DFT results

[GGA-PBE] L12 TiZn3 (Pm-3m): lowest optical-branch frequency at the BZ center (negative for an imaginary mode) = 136.1 cm⁻¹
[r2SCAN+rVV10] Cs2LiLuBr6 (Fm-3m): formation energy per atom = -2.07 eV/atom